Computed values

Within GFN1-xTB (tight binding), r-BN [R3m, No. 160] is found to have a cell volume V (hexagonal axes) of 55.45 Å³, a number of atoms in the cell of 6 and a volume per atom of 9.242 Å³.

Within WC, VLiNaKTe$_4$ [I$\bar{4}$, No. 82] is found to have a cell volume V (16 atoms) of 530.8 Å³ and a volume per atom of 33.17 Å³.

Within PET-OMAD-S (machine-learned potential), BaSr2Ti3O9 [P4/mmm] is found to have a cell volume V (Z = 1) of 180.5 Å³ and a volume per atom of 12.03 Å³.

Within PBEsol, La8Pt5AuPb2 [Fmm2] is found to have a cell volume V (Z = 4) of 1700 Å³.

Within r2SCAN, RuPbSrBaO$_6$ [F$\bar{4}$3m, No. 216] (remark: not the ground state) is found to have a cell volume V (40 atoms) of 584.8 Å³.

Within OFR2, ZrNb2WP4 [Pmm2] is found to have a cell volume V (8 atoms) of 127.9 Å³.

Within PBE+D3(BJ), tetragonal GeO$_2$ is found to have a cell volume V (6 atoms) of 58.42 Å³.

Within rev-vdW-DF2, MoTiSnS6 [P3m1] is found to have a cell volume V (Z = 1) of 177.4 Å³ and a volume per atom of 19.71 Å³.